DFT results

We ran WC on Mg$_5$ZnSe$_6$ [Cm] and found that its cell volume is 626.0 Å³ and its number of formula units Z is 2. We ran r²SCAN+U on tetragonal perovskite strontium chromite and found that its unit cell volume (Z = 1) is 55.65 Å³. We ran r²SCAN+U on lead nickel vanadate [I4$_1$cd] and found that its unit cell volume is 1263 Å³, its number of formula units Z is 8 and its volume per atom is 12.14 Å³. When Co$_2$NiIrGa$_4$ [R$\bar{3}$m] is calculated with DFT (r2SCAN), the cell volume (hexagonal axes, 24 atoms) is 301.4 Å³. We ran r²SCAN+rVV10 on CoVTe₂ [Cmce, No. 64] and found that its unit cell volume is 713.6 Å³, its number of atoms in the cell is 32 and its volume per atom is 22.30 Å³. When Ca3Cu2Cd2P4 [P-3m1] is calculated with DFT-PBEsol, the volume of the conventional unit cell is 214.6 Å³ and the number of atoms in the cell is 11. When ordered Hg$_{0.25}$Cd$_{0.75}$Se$_{0.25}$Te$_{0.75}$ [P3m1] is calculated with MS0, the unit-cell volume (8 atoms) is 265.7 Å³. We ran DFT (r2SCAN) on Ba2SrAl2AsP3 [Cm] and found that its volume of the conventional unit cell (Z = 2) is 484.6 Å³. We ran PET-MAD-S 1.6 (machine-learned potential) on YPdCd4 [F-43m] and found that its unit-cell volume is 501.4 Å³, its number of atoms in the cell is 24 and its volume per atom is 20.89 Å³. We ran mBEEF on BaSr$_2$O$_3$ [Cmcm] and found that its conventional cell volume is 441.7 Å³, its number of atoms in the cell is 24 and its volume per atom is 18.40 Å³. When ZnB₂CGe [Pmn2₁, No. 31] is calculated with DFT-PBEsol, the cell volume V (Z = 2) is 123.9 Å³. We ran r²SCANh on Ge23O44(PO4) [C2] and found that its unit cell volume (144 atoms) is 1953 Å³.